DFT results

When Ir₂WO₇ (space group P2₁) is calculated with r²SCAN+rVV10, the E_f is -1.49 eV per atom.
When cubic spinel zinc gallate is calculated with revPBE, the E_f is -1.61 eV per atom.
We ran r2SCAN meta-GGA on Hg₂SnSiAs₄ (space group I-4) and found that its E_f is -0.04 eV per atom.
We ran r2SCAN meta-GGA on NaCa3Nb4O12 (space group Pmmn) and found that its E_f is -3.00 eV per atom.